First-principles data

## Nb₂MoSe (P4/nmm, #129), spin-orbit: if heavy
r²SCAN with the coupling to phonons results
Sommerfeld constant from r2SCAN with any spin-orbit coupling correction included: 16.28 mJ/(mol K²)

## Ca₃Cu₃Ga₈ (Immm, #71)
r²SCAN with the coupling to phonons results
Sommerfeld constant from r2SCAN with any spin-orbit coupling correction included: 10.53 mJ/(mol K²)

## Mo₄TcSi₃ (I4/mcm, #140), spin-orbit: if heavy
r²SCAN with the coupling to phonons results
Sommerfeld constant from r2SCAN with any spin-orbit coupling correction included: 21.67 mJ/(mol K²)

## Ta₂Si (I4/mcm, #140)
Eliashberg theory (on r²SCAN's linear response, with PBEsol's spin-orbit correction) results
Sommerfeld constant from r2SCAN with any spin-orbit coupling correction included: 3.03 mJ/(mol K²)
r2SCAN superconducting critical temperature from the anisotropic Eliashberg equations with any spin–orbit coupling (SOC) correction applied: 0.0 K
electron-phonon coupling constant λ: 0.27
r2SCAN-based isotropic Migdal–Eliashberg critical temperature corrected for spin-orbit interaction where applicable: 0.0 K
product λ⟨ω²⟩ of EPC constant and mean square phonon frequency in r2SCAN, with any SOC correction: 110 meV²
ω_log: 16.0 meV

## CuBeSi (F4̄3m, #216), spin-orbit: if heavy
r²SCAN with the coupling to phonons results
Sommerfeld constant from r2SCAN with any spin-orbit coupling correction included: 3.30 mJ/(mol K²)